First-principles data

Within DFT-r2SCAN, scandium orthoaluminate (ScAlO3) in R-3, No. 148 is found to have a unit cell volume (hexagonal axes) of 301.0 Å³, a number of formula units Z of 6 and a volume per atom of 10.03 Å³. Nb1 Pt1 Se4 in P2/m, No. 10 was studied in PBE+D3(BJ), where its cell volume equals 128.1 Å³, its number of atoms in the cell equals 6 and its volume per atom equals 21.35 Å³. Within DFT-r2SCAN, Co2Zn2SnGe in Amm2 is found to have a volume of the unit cell (12 atoms) of 186.9 Å³ and a volume per atom of 15.58 Å³. WMoC in P3m1 was studied in PET-OMat-S (machine-learned potential), where its volume of the unit cell (Z = 1) equals 37.90 Å³.